Computed values

Crystal, Symmetry, Case, Functional, Result
antimonselite (Sb2Se3), -, Sb_i defect, r²SCAN+rVV10 with HSE06 band edges, (+3/+1) transition level above the valence band 0.58 eV; (+3/+1) transition level below the conduction band 0.83 eV; (+1/−1) transition level above the valence band 0.97 eV; (+1/−1) transition level below the conduction band 0.44 eV
EuCeTe4, P4mm, -, r²SCAN+rVV10, calculated Eg^SOC 0.00 eV
Hg2SiF8, C2/m, -, r²SCAN, E_f -2.40 eV atom⁻¹
Be2Ga2Al4O11, C2/c, (112) surface, r²SCAN, specific surface energy 1.79 J/m^2
ilmenite NbNaO3, -, -, r²SCAN, average QTAIM atomic volume of Na 8.3 Å³; average QTAIM atomic volume of Nb 9.3 Å³; average QTAIM atomic volume of O 15.5 Å³
BiLuO4, C2/c, -, PBEsol, bulk modulus B0 144 GPa
VB2 on AlSb(001), -, -, r²SCAN, interfacial energy σ 1.57 J/m^2
SrIrAl, P4/nmm, -, r²SCAN, spectral width of the indefinite-permittivity range 0.00 eV; average interband contribution to Im(ε) in the 800–2500 nm range 32